Calculated properties

Formula & Symmetry & Functional & Unit cell volume [Å³] & Number of atoms in the cell \\
\hline
tetragonal Co6 Hf1 Sc4 Ta1 & I4/mmm, #139 & DFT-HSE06 & 386.5 & 24 \\